Calculated properties

DFT-PBEsol predicts that Y2Ru2Zn (#71) (remark: without LO-TO splitting) has a highest zone-center phonon of 223 cm⁻¹.

r²SCAN+rVV10 gives SnSF2 (#11) a theoretical least direct gap of 2.72 eV.

SCAN gives HfWRuC (#187) a density of states within about 0.2 eV of the Fermi level of 0.424 states/eV per atom.

hybrid DFT (HSE06) predicts that Cs2MgSn (#63) has a theoretical band gap of 0.7 eV.

DFT (r2SCAN) gives a (100)-oriented CuNb13O33 surface (#12) (terminated by a half layer of O, with Nb, O, a half layer of O, NbO, O, a half layer of O and NbO2 beneath) an outer atoms move out from slab middle (O) of 0.13 Å.

hybrid DFT (HSE06) predicts that GdTbZn2As2O2 (#99) (remark: 4f levels left out) has a theoretical band gap of 1.8 eV.

r²SCAN+rVV10 gives Mg(XeF2)2(AsF6)2 (#55) a gap slope with pressure of -40.0 meV/GPa, a theoretical gap slope with log volume of 0.55 eV, a theoretical least direct gap slope with log volume of 0.60 eV and a hydrostatic bulk modulus of 13.8 GPa.

LAK gives Ir3RuO8 (#71) a theoretical band gap of 0.0 eV.

r²SCAN+SOC predicts that NaSbBr4 (#15) has a valence spin splitting of 0.00 meV, a valence spin splitting coefficient α of 0.00 eV Å, a conduction spin splitting of 0.00 meV and a conduction spin splitting coefficient α of 0.00 eV Å.

HSE06+SOC gives In0.125Ga0.875As0.25P0.75/Al0.6875Ga0.3125As, pseudomorphic on GaAs(001) an electron barrier from the first layer into the second of 0.021 eV, a hole barrier from the first layer into the second of 0.134 eV, a theoretical first layer's gap of 1.799 eV and a theoretical second layer's gap of 1.954 eV.

DFT (r2SCAN) predicts that SrCaPdGa (#38) has a permittivity at 633 nm (ε1) of -6.5 and a permittivity at 633 nm (ε2) of 10.

HSE06+SOC gives mobile electrons in ZnSb2F8 (#12) a highest power factor over relaxation time (300 K) of 20 ×10¹⁰ W/(m K² s), a highest power factor over relaxation time (600 K) of 43 ×10¹⁰ W/(m K² s) and a highest power factor over relaxation time (900 K) of 55 ×10¹⁰ W/(m K² s).